Crystal; Space group; Functional; Remark; Electronic thermal conductivity from the Wiedemann–Franz law at 300 K [W m-1 K-1]; K/μ; Longitudinal speed of sound [km s⁻¹]; Transverse acoustic velocity [km s⁻¹]; Mean sound speed [km s⁻¹]; Debye temperature (Θ_D) [K]; Lower limit of lattice thermal conductivity [W m-1 K-1]; experiment
ZrN; P63/mmc; DFT-r2SCAN; metallic, and in good metals electrons carry most of the heat; 41; 1.67; 8.02; 4.63; 5.14; 667; 1.8; ZrN (Fm-3m): Debye temperature = 515 K (calorimetric)
VMo2Si6 (vanadium molybdenum silicide); C222, no. 21; DFT-r2SCAN; metallic, and in good metals electrons carry most of the heat; 20; 1.21; 8.60; 5.40; 5.94; 751; 1.9; -
Rh; R-3m; DFT-r2SCAN; metallic, and in good metals electrons carry most of the heat; 75; 2.20; 6.04; 3.21; 3.59; 446; 1.2; Rh (Fm-3m): longitudinal speed of sound = 6 km/s, transverse speed of sound = 3470 m/s, Debye temperature = 480 K (0 K)
Ti-Pd-Zn compound TiPdZn2; F-43m, no. 216; DFT-r2SCAN; metallic, and in good metals electrons carry most of the heat; 16; 3.93; 4.86; 2.12; 2.39; 292; 0.85; -
Tm-Pd-In compound TmPdIn; P-62m, no. 189; DFT-r2SCAN; metallic, and in good metals electrons carry most of the heat; 16; 3.12; 3.74; 1.77; 1.99; 215; 0.53; -
CaCo2Ge2; I4/mmm; DFT-r2SCAN; metallic, and in good metals electrons carry most of the heat; 55; 1.27; 5.31; 3.29; 3.63; 429; 1.0; -
Ru-Al compound RuAl3; Cmcm, no. 63; DFT-r2SCAN; metallic, and in good metals electrons carry most of the heat; 25; 1.68; 7.01; 4.04; 4.48; 541; 1.4; -